DFT results

Calculations on La₆GeAs₃S₂ (space group C2/m, No. 12) with r²SCAN+rVV10 (remark: metallic, and in good metals electrons carry most of the heat) yield a Pugh's ratio B/G of 1.69, a compressional wave velocity of 4.72 km s⁻¹, a transverse acoustic velocity of 2.71 km s⁻¹, a Debye velocity of 3.01 km s⁻¹, a characteristic Debye temperature Θ of 294 K and a lower limit of lattice thermal conductivity of 0.61 W/m-K.
With r2SCAN, we obtain for LaNiCuSi₂ (space group P4/nmm, No. 129) (remark: metallic, and in good metals electrons carry most of the heat) a Pugh's ratio B/G of 1.67, a compressional wave velocity of 5.88 km s⁻¹, a transverse acoustic velocity of 3.39 km s⁻¹, a Debye velocity of 3.77 km s⁻¹, a characteristic Debye temperature Θ of 440 K and a lower limit of lattice thermal conductivity of 1.1 W/m-K.
Calculations on SrScIrO6 (space group P312) with r2SCAN (remark: metallic, and in good metals electrons carry most of the heat) yield a Pugh's ratio B/G of 2.41, a compressional wave velocity of 5.14 km s⁻¹, a transverse acoustic velocity of 2.65 km s⁻¹, a Debye velocity of 2.97 km s⁻¹, a characteristic Debye temperature Θ of 365 K and a lower limit of lattice thermal conductivity of 0.99 W/m-K.
With r2SCAN, we obtain for Sc₂Mn₂Ge₂C (space group I4/mmm, No. 139) (remark: metallic, and in good metals electrons carry most of the heat) a Pugh's ratio B/G of 1.45, a compressional wave velocity of 5.88 km s⁻¹, a transverse acoustic velocity of 3.53 km s⁻¹, a Debye velocity of 3.90 km s⁻¹, a characteristic Debye temperature Θ of 464 K and a lower limit of lattice thermal conductivity of 1.1 W/m-K.